Simulation summary

orthorhombic Hf<sub>2</sub>N<sub>2</sub>Te (Immm, no. 71) / r²SCAN / unit cell volume: 189.9 Å³ / number of formula units Z: 2 / volume per atom: 18.99 Å³
monoclinic Al<sub>4</sub>N<sub>2</sub>PSb (Cm, no. 8) / r²SCAN (remark: doubtful: the cells may differ in a second way, such as a distortion that only some of them made, so their differences needn't come from the stated change) / unit cell volume (16 atoms): 256.0 Å³
AuAgZn2 (Fm-3m) / PBEsol+SOC / unit cell volume: 242.5 Å³ / number of atoms in the cell: 16
triclinic MnAsSeS<sub>3</sub> (P-1, no. 2) / r2SCAN+rVV10 / volume of the unit cell (12 atoms): 241.2 Å³
orthorhombic Al<sub>3</sub>Ga<sub>2</sub>P<sub>4</sub>As (Imm2, no. 44) / HSE / cell volume V: 418.8 Å³ / number of formula units Z: 2
hexagonal CuNb (P-6m2, no. 187) / BLYP / conventional cell volume (Z = 1): 32.13 Å³
Pb2TiO4 (I4/mmm) / PET-OMat-S (machine-learned potential) / volume of the conventional unit cell: 201.6 Å³ / number of formula units Z: 2 / volume per atom: 14.40 Å³
ScPd2Be3 (P6/mmm) / GGA-PBEsol / volume of the unit cell (6 atoms): 77.46 Å³